Computed values

Calculations on ScInTe2 (space group P63/mmc) with HSE03 yield a cell volume V of 247.6 Å³, a number of atoms in the cell of 8 and a volume per atom of 30.94 Å³.